When C4H5F3O3 (P-1) (at 6 GPa) is calculated with HSE06+BSE, the binding energy of the lowest direct exciton is 3.581 eV, the energy of the lowest bright exciton is 5.529 eV and the refractive index at 589 nm with excitons is 1.627.

When C4H8N2S3 (P21) (at 3 GPa) is calculated with G0W0+BSE, the binding energy of the lowest direct exciton is 0.994 eV.

When lithium hexafluorohafnate (P-31m) (P = 3 GPa) is calculated with G0W0+BSE, the binding energy of the lowest direct exciton is 3.187 eV, the energy of the lowest bright exciton is 10.02 eV and the refractive index at 589 nm with excitons is 1.493.

Experiment gives unstrained HfO2 (phase not stated) a refractive index of 2.122 (at 589 nm). We ran G0W0+BSE on HfO2 (Pmn21) (+1.12% shear strain between [100] and [010]) and found that its binding energy of the lowest direct exciton is 0.595 eV, its energy of the lowest bright exciton is 5.527 eV and its refractive index at 589 nm with excitons is 2.208.

When ordered BaI0.5Br1.5 (P-4m2) is calculated with HSE06+BSE, the binding energy of the lowest direct exciton is 0.651 eV and the refractive index at 589 nm with excitons is 2.034.

We ran G0W0+BSE on barium cyanamide (R-3m) (under biaxial strain of +1% in the (0001) plane) and found that its binding energy of the lowest direct exciton is 1.356 eV, its energy of the lowest bright exciton is 4.944 eV and its refractive index at 589 nm with excitons is 1.869.

When C2H4O2SSe (Pc) (under uniaxial strain of -1% in the [010] direction) is calculated with HSE06+BSE, the binding energy of the lowest direct exciton is 1.966 eV and the refractive index at 589 nm with excitons is 1.881.

In experiments on Kr (solid, Fm-3m) at ambient pressure, the exciton binding energy is 1.5 eV (Frenkel exciton ground state) and the refractive index is 1.346 (at 546.1 nm, solid at the triple point). When krypton (Fm-3m) (P = 1.5 GPa) is calculated with HSE06+BSE, the binding energy of the lowest direct exciton is 1.309 eV, the energy of the lowest bright exciton is 7.495 eV and the refractive index at 589 nm with excitons is 1.605.

We ran HSE06+BSE on Fr1 O4 Rb2 Ta1 (I-42m) and found that its binding energy of the lowest direct exciton is 0.879 eV and its refractive index at 589 nm with excitons is 1.751.

We ran HSE06+BSE on Br1 Cs1 F2 (Pnnm) (P = 2 GPa) and found that its binding energy of the lowest direct exciton is 3.423 eV and its energy of the lowest bright exciton is 3.640 eV.

We ran HSE06+BSE on Hf2TiSiO8 (P2/m) (at 3 GPa) and found that its binding energy of the lowest direct exciton is 0.529 eV and its refractive index at 589 nm with excitons is 2.204.

We ran HSE06+BSE on LaYTa2O8 (P2) (+3.6% shear strain between [010] and [001]) (remark: doubtful) and found that its binding energy of the lowest direct exciton is 0.960 eV and its refractive index at 589 nm with excitons is 2.177.

When potassium hexafluorophosphate (Fm-3m) is calculated with HSE06+BSE, the binding energy of the lowest direct exciton is 3.635 eV, the energy of the lowest bright exciton is 7.242 eV and the refractive index at 589 nm with excitons is 1.299.

We ran HSE06+BSE on Br2 Li4 O1 (I4/mmm) and found that its binding energy of the lowest direct exciton is 0.510 eV, its energy of the lowest bright exciton is 5.739 eV and its refractive index at 589 nm with excitons is 1.998.

When Cs1 H1 O1 (Cmc21) (in the FrHO lattice) is calculated with HSE06+BSE, the binding energy of the lowest direct exciton is 0.727 eV, the energy of the lowest bright exciton is 4.495 eV and the refractive index at 589 nm with excitons is 1.761.

We ran HSE06+BSE on xenon tetrafluoride (I4/m) (shear strain of +3% between the [001] and [110] directions) and found that its binding energy of the lowest direct exciton is 3.500 eV and its energy of the lowest bright exciton is 3.576 eV.

When Ag1 I1 O2 Sr2 (R-3m) is calculated with HSE06+BSE, the binding energy of the lowest direct exciton is 0.792 eV, the energy of the lowest bright exciton is 3.314 eV, the reflectance at 589 nm is 14.59 % and the refractive index at 589 nm is 2.236.

We ran G0W0+BSE on Cs2 O8 Pb1 S1 Se1 (R3m) and found that its binding energy of the lowest direct exciton is 1.404 eV, its energy of the lowest bright exciton is 5.782 eV and its refractive index at 589 nm with excitons is 1.796.

When Na3LiCl2I2 (C2) is calculated with HSE06+BSE, the binding energy of the lowest direct exciton is 0.827 eV, the energy of the lowest bright exciton is 4.002 eV and the refractive index at 589 nm with excitons is 1.824.

We ran HSE06+BSE on Cs3 F6 Lu1 (Fm-3m) (remark: doubtful) and found that its binding energy of the lowest direct exciton is 2.286 eV, its energy of the lowest bright exciton is 5.556 eV and its refractive index at 589 nm with excitons is 1.506.

We ran HSE06+BSE on gurimite (barium orthovanadate) and found that its binding energy of the lowest direct exciton is 1.929 eV, its energy of the lowest bright exciton is 4.065 eV and its refractive index at 589 nm with excitons is 2.013.

We ran HSE06+BSE on a two-dimensional crystal of Se2 Te1 (R-3m) (2-layer slab) and found that its binding energy of the lowest direct exciton is 0.207 eV.

We ran HSE06+BSE on BaSrCl4 (P4/mmm) (+2.4% biaxial strain in the (110) plane) and found that its binding energy of the lowest direct exciton is 0.810 eV, its energy of the lowest bright exciton is 5.648 eV and its refractive index at 589 nm with excitons is 1.844.

In the lab, BN (4-coordinated) shows a refractive index of 2.117 (at 589 nm). In the lab, BN (hexagonal, P63/mmc) shows an exciton binding energy of 130 meV. We ran G0W0+BSE on boron nitride (Fmm2) and found that its binding energy of the lowest direct exciton is 0.739 eV, its energy of the lowest bright exciton is 5.894 eV and its refractive index at 589 nm with excitons is 2.091.